Simulation summary

When CsCl-type AlY is calculated with r2SCAN, quasi-harmonic to first order, the mean linear thermal expansion at 300 K by r2SCAN is 12.66 10⁻⁶/K, the mean linear thermal expansion from 300 to 1000 K by r2SCAN is 13.6 10⁻⁶/K, the mean Grüneisen parameter at 300 K by r2SCAN is 1.46 and the thermal pressure coefficient at 300 K by r2SCAN is 2.44 MPa/K.

We ran r2SCAN, quasi-harmonic to first order on NbZrC₂ (space group R-3m, rhombohedral) and found that its mean linear thermal expansion at 300 K by r2SCAN is 6.2 10⁻⁶/K, its mean linear thermal expansion from 300 to 1000 K by r2SCAN is 7.3 10⁻⁶/K, its mean Grüneisen parameter at 300 K by r2SCAN is 1.89 and its thermal pressure coefficient at 300 K by r2SCAN is 4.90 MPa/K.

When CoNiSi4 (space group R-3m) is calculated with r2SCAN, quasi-harmonic to first order, the mean linear thermal expansion at 300 K by r2SCAN is 8.4 10⁻⁶/K, the mean linear thermal expansion from 300 to 1000 K by r2SCAN is 9.54 10⁻⁶/K, the mean Grüneisen parameter at 300 K by r2SCAN is 1.68 and the thermal pressure coefficient at 300 K by r2SCAN is 4.60 MPa/K.